First-principles data

[PBEsol] PbSrCu2Lu2Se6 [Amm2]: elastic Debye temperature = 173.3 K
[r2SCAN+rVV10] C2/m Sc2Si2O7(010) on Pnma SnS(100): work of separation = 0.67 J/m², shortest distance across = 2.33 Å, interface dipole = -0.48 eV
[r²SCAN] FeWB [Pnma], Al as a dilute alloying solute (remark: it replaces Fe): heat of solution at saturation = 1.22 eV, change of volume = 2.0 Å³ per solute atom
[r²SCAN] RhMg4 [I4/m]: wavelength (dip in reflectance) = 670 nm, reflectance (dip in reflectance) = 55 %
[r2SCAN on a learned potential's paths] AlFeLa3S7 [P6_3], V_S migration, ion charge: -2, path: the easiest: migration barrier = 1.08 eV
[r²SCAN] In7Li [Fm-3m] (remark: doubtful): density of states within about 0.2 eV of the Fermi level = 0.398 states/eV per atom
[r2SCAN+SOC] hcp Al [P63/mmc]: density of states within about 0.4 eV of the Fermi level = 0.404 states/eV per atom
[r2SCAN+U] HfCoMgO4 [P4_122]: largest atomic moment = 2.54 μB, magnetisation = 0.00 T, lead of parallel spins over the best other order = -4 meV per magnetic atom
[r2SCAN+rVV10 with HSE06 band edges] HfSSe on WTeS (remark: this method failed a lab check: barrier for holes): hole barrier from the lower sheet into the upper = 0.164 eV
[HSE06+D3(BJ)] acetic acid (C2H4O2) [Pna2_1]: electron effective mass = 5.15 m_e
[r2SCAN+rVV10] In2PtSe5 [C2/c]: magnetic moment = 0.00 μB/atom
[r2SCAN+rVV10 with HSE06 band edges] chalcopyrite MgGeAs2(110)/cubic Ge(110) heterostructure: valence offset (film less substrate) = -0.890 eV, conduction offset (film less substrate) = -0.0483 eV
[HSE06] Bi2O2Te0.625Se0.375 [I4/mmm], randomly mixed alloy (remark: The cell didn't keep the structure that is given, since the atoms of one kind of site moved 0.09 Å together, so its values are those of a distorted form): computed band gap = 0.75 eV
[r2SCAN+rVV10] P2S7 [P2_1/c]: mean Bader charge (P) = 1.61 e, mean Bader charge (S) = -0.46 e
[r²SCAN] TiNiSi-type SnPtLa [Pnma]: field gradient Vzz (La) = 4.42 ×10²¹ V/m², field gradient's asymmetry (La) = 0.17, quadrupole coupling size (La) = 22.0 MHz, highest NQR line (La) = 4.70 MHz, field gradient Vzz (Sn) = 8.71 ×10²¹ V/m², field gradient's asymmetry (Sn) = 0.23
[r2SCAN+rVV10 shifted to the HSE06 gap] CaSrBa2Te4 [P2/m]: refractive index at long wavelengths = 2.37, electronic permittivity = 5.61, refractive index at 589 nm = 2.57, birefringence at long wavelengths = 0.010, birefringence at 589 nm = 0.020, onset of direct absorption at 1 per μm = 2.85 eV
[r2SCAN with HSE06 band edges] Ca2Ge [Fm-3m], native calcium interstitial (Ca_i) (remark: further charges may be stable): transition level above valence band (+2/+1) = 0.93 eV, transition level below conduction band (+2/+1) = 0.10 eV, transition level above valence band (+1/0) = 1.01 eV, transition level below conduction band (+1/0) = 0.02 eV
[r2SCAN+rVV10] KTl2Cl3 [Immm]: mean Bader basin volume (K) = 21.2 Å³, mean Bader basin volume (Tl) = 32.3 Å³, mean Bader basin volume (Cl) = 34.5 Å³
[HSE06] C6H8Cl2N2Pd [P2/c], -1% biaxial strain in the (010) plane: computed band gap = 2.78 eV
[HSE06] type-II clathrate Ge [Fd-3m], Ge vacancy, site 8a at 0.12 0.12 0.12 (remark: In silicon so small a cell misses the pairing of the vacancy's bonds, so +1 comes out stable, which it isn't, and in r2SCAN the levels were 0.4 eV off): transition level above valence band (+2/+1) = 0.54 eV, transition level below conduction band (+2/+1) = 0.88 eV, transition level above valence band (+1/0) = 0.56 eV, transition level below conduction band (+1/0) = 0.86 eV
[r²SCAN] Cu7TlO4 [C2/m]: density = 6.798 g/cm³, mean distance to the nearest neighbour = 1.901 Å, lattice constant a = 6.266 Å, lattice constant b = 6.030 Å, lattice constant c = 9.394 Å, β of the conventional cell = 101.0 °
[HSE06 + SOC] vacancy-ordered double perovskite PtCs2Cl6, n-type carriers: Seebeck coefficient at 900 K (doping 1e+18 per cm³) = -698 μV/K, Seebeck coefficient at 900 K (doping 1e+19 per cm³) = -500 μV/K, Seebeck coefficient at 900 K (doping 1e+20 per cm³) = -303 μV/K, Seebeck coefficient at 900 K (doping 1e+21 per cm³) = -119 μV/K
[r²SCAN] NbBaF6 [R-3m]: electron density of states mass = 18 m_e, effective density of conduction states at 300 K = 1.9e+21 per cm³, distance to the next conduction band of its spin = 0.00 eV, distance to the conduction bottom of the other spin = 0.46 eV, hole mass = 22 m_e, hole density of states mass = 16 m_e
[r²SCAN] TiAg2Te3O12 [C2/m]: electron mass (at 6° from [10−1]) = 0.43 m_e, electron mass (along b) = 0.52 m_e, electron mass (at 26° from the normal to the ab plane) = 0.55 m_e
[DD-r2SCANH] K5PS [P4/mmm]: computed smallest direct gap = 1.853 eV
[PBEsol] CuZrGe [P4/nmm]: density of states within about 0.2 eV of the Fermi level = 0.397 states/eV per atom
[r2SCAN+rVV10] Fd-3m MgAl2O4(100) on I4/mmm Ba2SnO4(001): shortest distance across = 1.81 Å
[r2SCAN+rVV10] C7H7NO [P2_1/c]: energy above hull = 192 meV/atom, cohesive energy = 5.02 eV/atom, density = 1.44 g/cm³
[r²SCAN] Ru2KO8 [C2/m]: field gradient Vzz (K) = 1.62 ×10²¹ V/m², field gradient's asymmetry (K) = 0.41, quadrupole coupling size (K) = 2.36 MHz, highest NQR line (K) = 1.21 MHz, field gradient Vzz (Ru) = -2.70 ×10²¹ V/m², field gradient's asymmetry (Ru) = 0.27
[HSE06] AcSmRb2Te4 [P2/m] (remark: 4f levels left out): computed least direct gap = 2.21 eV, computed band gap with spin-orbit coupling = 1.90 eV, computed least direct gap with spin-orbit coupling = 1.92 eV
[r2SCAN with HSE06 band edges] Ca2PdO4 [Pbam], interstitial O (remark: further charges may be stable): transition level above valence band (0/-1) = 1.84 eV, transition level below conduction band (0/-1) = 0.60 eV
[HSE06] zinc blende GaAs, nitrogen-silicon pair (N_As–Si_As) (remark: shallow levels aren't counted): only stable charge = -1 e